Computed values

GaAl31Si16Te16 [P2] was studied in HSEsol, where its volume of the conventional unit cell equals 1656 Å³ and its number of formula units Z equals 1.
monoclinic Cl3 O3 Sc1 Y2 [C2/m] was studied in r2SCAN, where its volume of the conventional unit cell equals 681.5 Å³ and its number of atoms in the cell equals 36.
trigonal As1 Ge1 La1 O6 [P312] was studied in r2SCAN, where its volume of the conventional unit cell equals 110.7 Å³, its number of formula units Z equals 1 and its volume per atom equals 12.30 Å³.
triclinic Au4 Pd3 Pt5 [P$\bar{1}$] was studied in PBEsol, where its volume of the conventional unit cell (Z = 2) equals 372.5 Å³.
calcite-type InBO3 [R-3c] was studied in HSE06, where its volume of the conventional unit cell (hexagonal axes) equals 315.5 Å³, its number of atoms in the cell equals 30 and its volume per atom equals 10.52 Å³.
Within r2SCAN+rVV10, rhombohedral Ho3 Mg8 [R$\bar{3}$m] is found to have a volume of the conventional unit cell (hexagonal axes) of 802.2 Å³ and a number of formula units Z of 3.
cubic Co1 Si1 V1 [F$\bar{4}$3m] was studied in LDA, where its volume of the conventional unit cell equals 151.0 Å³, its number of formula units Z equals 4 and its volume per atom equals 12.58 Å³.
Within MACE-MPA-0 (machine-learned potential), cubic Bi2 Pb1 Sn1 [Fm$\bar{3}$m] is found to have a volume of the conventional unit cell of 488.2 Å³ and a number of atoms in the cell of 16.
Within r2SCAN, tetragonal Pr1 Ru2 Si2 [I4/mmm] is found to have a volume of the conventional unit cell of 175.1 Å³ and a number of atoms in the cell of 10.
triclinic Ba1 La22 O1 Te47 Th1 [P1] was studied in r2SCAN, where its volume of the conventional unit cell equals 2363 Å³ and its number of formula units Z equals 1.
Fe2PdCo [P3m1] was studied in PET-OMat-S (machine-learned potential), where its volume of the conventional unit cell (Z = 1) equals 50.37 Å³.
Within WC, cubic Cr1 Tl1 [Fd$\bar{3}$m] is found to have a volume of the conventional unit cell (Z = 8) of 321.7 Å³.
Within r2SCAN, CsCl-type GdAl [Pm$\bar{3}$m] is found to have a volume of the conventional unit cell of 48.00 Å³, a number of formula units Z of 1 and a volume per atom of 24.00 Å³.
Within PBEsol, monoclinic indium oxide [C2/m] is found to have a volume of the conventional unit cell of 263.9 Å³, a number of formula units Z of 4 and a volume per atom of 13.19 Å³.
Within r2SCAN, orthorhombic Al2 Mo1 O8 Sb1 [Cmmm] (remark: not the ground state) is found to have a volume of the conventional unit cell of 242.7 Å³ and a number of formula units Z of 2.
Within EAM (force field), tetragonal Fe3 Ni3 Pt2 [P4mm] is found to have a volume of the conventional unit cell (8 atoms) of 93.16 Å³.
Within vdW-DF-cx, infinite-layer SrCuO2 [P4/mmm] is found to have a volume of the conventional unit cell of 52.88 Å³ and a number of formula units Z of 1.
orthorhombic ordered SrMg$_{0.25}$Zn$_{0.75}$Ge [Imm2] was studied in r2SCAN, where its volume of the conventional unit cell (24 atoms) equals 603.9 Å³.
Within r2SCAN+U, trigonal Ca1 O6 Pu1 Sc1 [P$\bar{3}$1c] is found to have a volume of the conventional unit cell of 251.8 Å³, a number of formula units Z of 2 and a volume per atom of 13.99 Å³.
Within r2SCAN, orthorhombic Ni1 V5 [Cmmm] is found to have a volume of the conventional unit cell of 152.3 Å³ and a number of formula units Z of 2.
hexagonal indium(III) chloride [P6$_3$/mmc] was studied in r2SCAN+rVV10, where its volume of the conventional unit cell equals 237.1 Å³ and its number of atoms in the cell equals 8.
trigonal ordered HfS$_{0.5}$Se$_{1.5}$ [P3m1] was studied in PBE+D3(BJ), where its volume of the conventional unit cell equals 282.2 Å³ and its number of atoms in the cell equals 12.
AgAl3 [C2/m] was studied in EAM (force field), where its volume of the conventional unit cell equals 133.3 Å³ and its number of formula units Z equals 2.
monoclinic Br1 Cl1 Ga1 [C2/m] was studied in rev-vdW-DF2, where its volume of the conventional unit cell equals 357.6 Å³ and its number of formula units Z equals 4.